HSE06 predicts that Ta2NbSn2 intermetallic [P4/mbm] has a cell volume of 195.3 Å³ and a number of formula units Z of 2.

r2SCAN+rVV10 gives BeSiTe3 [C2/m] a cell volume (Z = 4) of 623.8 Å³.

PBEsol gives Ba3Mg3AsP2H3 [R3] a cell volume (hexagonal axes) of 741.1 Å³, a number of formula units Z of 3 and a volume per atom of 20.59 Å³.

PBEsol gives In4Al2NSb5 [Pm] a cell volume (Z = 1) of 346.0 Å³.

MACE-MPA-0 (machine-learned potential) predicts that Co2CSe [Pmn21] has a cell volume of 94.95 Å³, a number of atoms in the cell of 8 and a volume per atom of 11.87 Å³.

LDA predicts that MgHgSe2 (magnesium mercury selenide) [R3m] has a cell volume (hexagonal axes, 12 atoms) of 323.1 Å³.

LDA gives SiGeO4 [P-3m1] a cell volume of 120.9 Å³ and a number of atoms in the cell of 12.

Stillinger-Weber (force field) gives CdS (cadmium sulfide) [P63mc] a cell volume (8 atoms) of 198.7 Å³.

r2SCAN predicts that MgAl10O16 (magnesium aluminum oxide) [R3m] has a cell volume (hexagonal axes, 81 atoms) of 751.7 Å³.

r2SCAN gives Cu3TaS3Te [R3m] a cell volume (hexagonal axes) of 529.4 Å³ and a number of atoms in the cell of 24.

PBEsol predicts that BiSeO [I4/mmm] has a cell volume (Z = 4) of 242.9 Å³ and a volume per atom of 20.24 Å³.

MACE-MPA-0 (machine-learned potential) predicts that BaMg2Sb2 (barium magnesium antimonide) [P-3m1] has a cell volume of 163.5 Å³, a number of atoms in the cell of 5 and a volume per atom of 32.69 Å³.

N12 gives Zn2Si2As3P [C2] a cell volume (16 atoms) of 325.6 Å³ and a volume per atom of 20.35 Å³.

rev-vdW-DF2 gives KDP-type NH6AsO4 a cell volume of 453.6 Å³, a number of formula units Z of 4 and a volume per atom of 9.450 Å³.

PBEsol predicts that Sc3SbSeTe5 [Cm] has a cell volume (20 atoms) of 573.4 Å³.

HSE06 gives GdCo2IrPt2 [Imma] (remark: doubtful: the cell isn't fully relaxed) a cell volume of 410.8 Å³ and a number of atoms in the cell of 24.

r2SCAN gives BaC2O5 [C2/c] a cell volume of 483.8 Å³ and a number of atoms in the cell of 32.

PBEsol predicts that NbIrCoCu intermetallic [F-43m] has a cell volume of 213.7 Å³ and a number of formula units Z of 4.

r2SCAN predicts that D022-Mn3Ge [I4/mmm] has a cell volume (Z = 2) of 110.7 Å³ and a volume per atom of 13.84 Å³.

EAM (force field) gives FeNi2 intermetallic [Pmmm] a cell volume of 62.71 Å³, a number of atoms in the cell of 6 and a volume per atom of 10.45 Å³.

HSE06 predicts that NaCl-type UBi has a cell volume of 276.9 Å³ and a number of formula units Z of 4.

r2SCAN predicts that InZn intermetallic [I41/amd] has a cell volume (8 atoms) of 161.5 Å³.

PBE predicts that clausthalite (PbSe) has a cell volume (Z = 4) of 240.5 Å³.

r2SCAN predicts that Mg2(BO3)F [R-3c] has a cell volume (hexagonal axes, Z = 6) of 664.4 Å³ and a volume per atom of 15.82 Å³.

PET-OMat-S (machine-learned potential) gives In2PAs [P3m1] a cell volume of 112.1 Å³ and a number of atoms in the cell of 4.

TPSS gives BiSbO4 [Cmmm] a cell volume (Z = 2) of 174.3 Å³.

r2SCAN predicts that In4AsTe3 [Pm-3m] has a cell volume of 227.0 Å³ and a number of atoms in the cell of 8.

PBEsol gives Nb2Mo2CN3 [P3m1] a cell volume (8 atoms) of 82.45 Å³ and a volume per atom of 10.31 Å³.

r2SCAN gives MoCoNi [P3m1] (remark: doubtful) a cell volume (Z = 1) of 37.81 Å³.

EAM (force field) gives ZrTa2Mo intermetallic [P4/mmm] (remark: doubtful: it relaxed to a cell whose proportions differ from the given one's by over 8%) a cell volume of 72.73 Å³, a number of atoms in the cell of 4 and a volume per atom of 18.18 Å³.

vdW-DF2 gives BiBr3 (bismuth bromide) [C2/m] a cell volume (Z = 4) of 624.2 Å³.

r2SCAN gives CaFe2Si2 (calcium iron silicide) [I4/mmm] a cell volume (Z = 2) of 158.0 Å³ and a volume per atom of 15.80 Å³.